formula  space group  system  method  result
CaMgNi4  F-43m  (110) surface  r2SCAN  workfunction 3.5 eV
triclinic MgZnSi$_2$Sb$_3$P  P1  -  N12  enthalpy of formation 0.0 eV/atom